Computed values

Mg2BeSi3N6 (Cc) / G0W0@r2SCAN, before the exciton / theoretical band gap by G0W0, before the exciton: 6.70 eV